formula & symmetry & case & theory & remark & result \\
\hline
B2 PdIn & - & Mn in dilute solid solution & r²SCAN & it replaces In & ΔH$_{sol}$ at saturation -0.02 eV; misfit volume ΔV -4.4 Å³ per solute atom; impurity magnetic moment 4.3 μ_B \\
Co$_{2}$Al$_{9}$ & P2$_{1}$/c & Pd in dilute solid solution & r²SCAN & it replaces Co & ΔH$_{sol}$ at saturation 0.10 eV; misfit volume ΔV 7.6 Å³ per solute atom \\
SrPtIn & Pnma & Ni in dilute solid solution & r²SCAN & it replaces Pt & ΔH$_{sol}$ at saturation 0.43 eV; misfit volume ΔV -3.4 Å³ per solute atom \\